Simulation summary

## C6H9KO8 (P21)
r2SCAN+rVV10 results
switching barrier upper bound: 243 meV/atom
polar well depth upper bound: 243 meV/atom
non-polar reference's energy above the crystal: 243 meV/atom